r2SCAN+rVV10 run on TlLaTe₄ in P4/nbm finished: modulus of elasticity in shear = 18 GPa, tensile modulus = 45 GPa
r2SCAN+rVV10 run on Ba₃Au₄Sb₄ in Immm finished: modulus of elasticity in shear = 29 GPa, tensile modulus = 74 GPa
r2SCAN run on Mn4Co2GeSi in P-4m2 finished: modulus of elasticity in shear = 81.5 GPa, tensile modulus = 204 GPa, Poisson ratio = 0.25, calculated density = 7.57 g cm⁻³, bulk modulus of elasticity = 136 GPa, universal anisotropy index A^U = 0.38
r2SCAN run on melilite-type Ba₂ZnGe₂O₇ finished: modulus of elasticity in shear = 36 GPa, tensile modulus = 94 GPa